Computed values

At the PBEsol level, CaBi2O6 (P-31m) (-1% isotropic strain within the (10-10) plane) shows an energy relative to the unstrained cell of 1.448 meV/atom and a mean in-plane stress, positive in tension of -1.321 GPa.